{"formula": "ZrPd2Sn", "sg": "Fm-3m", "xc": "LAK", "cell volume [Å³]": 303.2, "number of atoms in the cell": 16}
{"formula": "Ba5SrLa2Sn8", "sg": "I4/mmm", "xc": "DFT-PBEsol", "cell volume [Å³]": 1084, "number of formula units Z": 2}
{"formula": "Li₂BaGe", "sg": "Pmmn, #59", "xc": "r2SCAN+rVV10", "cell volume [Å³]": 197.7, "number of formula units Z": 2}
{"formula": "BiSbO₃", "sg": "Pna2₁, #33", "xc": "DFT-r2SCAN", "cell volume (Z = 4) [Å³]": 354.8}
{"formula": "Hf₂InS", "sg": "R3m, #160", "xc": "DFT-PBEsol", "cell volume (hexagonal axes, Z = 3) [Å³]": 233.9, "volume per atom [Å³]": 19.49}
{"formula": "Zr₃SSe₅", "sg": "Cm, #8", "xc": "HSE06+D3", "cell volume (18 atoms) [Å³]": 460.0}
{"formula": "CaMgTi₂O₆", "sg": "R3, #146", "xc": "DFT-PBEsol", "cell volume (hexagonal axes, Z = 3) [Å³]": 329.9}
{"formula": "CsLi₂Bi", "sg": "Pmmn, #59", "xc": "DFT-HSE06", "cell volume [Å³]": 268.4, "number of formula units Z": 2}